[a learned potential, harmonic, at constant volume, on a structure that the potential relaxed and DFT didn't] Ca₂NaN in R3̄m: harmonic heat capacity at 298 K by a learned potential = 90.0 J/(mol K)
[PBEsol, harmonic] K2Li2Th3P4 in P3m1, element: K: ratio of the lowest phonon gap's upper edge to its lower (1 if there is no gap) by PBEsol = 1.56, zero-point energy by PBEsol = 36.3 meV per atom, vibrational entropy at 298 K by PBEsol = 363 J/(mol K), mean frequency of K's vibrations by PBEsol = 80 cm⁻¹, mean force constant of K by PBEsol = 17 N/m